InPtAgGa [F-43m] / DFT-PBEsol / cell volume V (Z = 4) 276.4 Å³
A15 PtNb3 / SevenNet-l3i5 (machine-learned potential) / unit cell volume (Z = 2) 141.2 Å³
Mo2ZrHfN4 [Cm] / PET-OMat-S (machine-learned potential) / volume of the conventional unit cell 348.6 Å³ / number of formula units Z 4
ordered Ga0.6Al0.4P0.8Sb0.2 [R3m] / MACE-MPA-0 (machine-learned potential) / unit-cell volume (hexagonal axes) 668.7 Å³ / number of atoms in the cell 30